Computed values

r2SCAN run on Pt5Cu3 (space group R-3m) (remark: doubtful) finished: density of states N(E) averaged over approximately EF ± 0.2 eV = 0.582 states/eV per atom
HSE06 run on VIr8Ni2 (space group C2/m), (100) facet, d_slab = 13.0 Å finished: vacuum work function = 4.84 eV
r2SCAN run on Mg2B2C (space group C2/m) finished: atomic volume = 13.2 A^3/atom
r2SCAN run on MnRuGe (space group P-62m) finished: ρλ product along the least favorable axis = 35.1 ×10⁻¹⁶ Ω m², transport spin polarization Pt = 31 %
r2SCAN run on Cr2B (space group Pnma) finished: N_3d(EF) of Cr in states/(eV·Cr atom) = 0.93, N_2p(EF) of B in states/(eV·B atom) = 0.10
r2SCAN (on a learned potential's structures, which DFT didn't relax again where its forces were small, with any size correction from that potential's own relaxations) run on Sb2SiO5 (space group C2/c), ion: O, by: vacancy, directions: 1 finished: migration energy for vacancy-mediated O diffusion along the most favorable pathway = 1.33 eV
r2SCAN run on Ga2ZrO5 (space group C2/m) finished: formation energy per atom = -2.58 eV per atom
r2SCAN run on Ta3S4 (space group P63/m) finished: formation energy per atom = -1.15 eV per atom